PBE+D3(BJ) predicts that BiI8Nb (C2/m) has a volume of the unit cell of 775.0 Å³ and a number of formula units Z of 2.
r2SCAN+SOC gives CInNbV (P-3m1) a cell volume (Z = 2) of 117.1 Å³.
r2SCAN+D3(BJ) predicts that Zr3GeO8 (Pmmm) has a conventional cell volume of 143.8 Å³ and a number of atoms in the cell of 12.
GGA-PBEsol gives chalcopyrite CuGaS2 (I-42d) a volume of the conventional unit cell of 292.5 Å³ and a number of atoms in the cell of 16.